First-principles data

* diamond-cubic Ge (Fd-3m): LDA cell volume V (8 atoms) 177.4 Å³
* chalcopyrite MgSiAs2 (I-42d, No. 122): PBEsol conventional cell volume (Z = 4) 374.1 Å³, volume per atom 23.38 Å³